{"compound": "Ga₂In₂Ca", "space_group": "#164", "method": "OFR2", "cell volume [Å³]": 122.8, "number of atoms in the cell": 5}
{"compound": "Mo4S2Se3Te3", "space_group": "P3m1", "method": "DFT (LDA)", "cell volume [Å³]": 248.5, "number of atoms in the cell": 12, "volume per atom [Å³]": 20.71}
{"compound": "Au (gold)", "method": "optB86b-vdW", "cell volume (4 atoms) [Å³]": 69.96}
{"compound": "Pt₄PdMn", "space_group": "#12", "method": "PET-OMat-S (machine-learned potential)", "remark": "not the ground state", "cell volume [Å³]": 182.5, "number of formula units Z": 2}
{"compound": "SnPbAg₂Te₃", "space_group": "#62", "method": "r2SCAN+rVV10", "cell volume (28 atoms) [Å³]": 856.2}
{"compound": "BaO", "space_group": "P63/mmc", "method": "DFT-r2SCAN", "cell volume (Z = 2) [Å³]": 99.48}
{"compound": "6H-silicon carbide", "space_group": "#186", "method": "DFT-PBE", "cell volume [Å³]": 125.9, "number of formula units Z": 6}
{"compound": "WNi₂O₅", "space_group": "#2", "method": "r2SCAN+U", "cell volume (Z = 8) [Å³]": 672.6}